formula & space group & system & method & remark & result \\
\hline
Hf2InC MAX phase & P63/mmc & - & r2SCAN & - & cohesive energy 6.50 eV per atom \\
GeNi4Si3 & P21/m & - & r2SCAN & - & plasma frequency 5.22 eV; rms Fermi velocity 7.06 ×10⁵ m/s; resistivity times mean free path 13.2 ×10⁻¹⁶ Ω m²; lowest plasma frequency 4.65 eV; highest plasma frequency 5.59 eV; resistivity times mean free path along best axis 10.9 ×10⁻¹⁶ Ω m² \\
Mg10GdY & C2/m & - & PBEsol & - & formation energy 0.0 eV per atom \\
zircon lutetium orthovanadate & - & vanadium-site vacancy, in the growth that favours it most & r2SCAN with HSE06 band edges & further charges may be stable & formation energy with Fermi level at valence band top (charge +2) 1.66 eV; formation energy with Fermi level at valence band top (charge +1) 3.42 eV; formation energy with Fermi level at valence band top (charge 0) 6.43 eV; formation energy with Fermi level at valence band top (charge -1) 9.40 eV; formation energy with Fermi level at valence band top (charge -2) 13.12 eV \\
Cu2GePd & I-4m2 & - & r2SCAN & - & mean Bader basin volume (Cu) 11.3 Å³; mean Bader basin volume (Pd) 15.8 Å³; mean Bader basin volume (Ge) 14.4 Å³ \\
MoCrB2 & Amm2 & - & HSE06 & - & lowest optical phonon at the zone centre (negative if imaginary) 239.1 cm⁻¹ \\
Nb2VIr & Ama2 & - & r2SCAN & - & states at the Fermi level 0.56 per eV per atom \\
Na4SnS4 (sodium tetrathiostannate) & P-421c & - & r2SCAN & - & formation energy -1.1 eV per atom \\